Computed values

wurtzite SnC; r²SCAN; cell volume 64.21 Å³; number of atoms in the cell 4
TaNb2N3 (space group P-62m); AM05; cell volume 64.36 Å³; number of atoms in the cell 6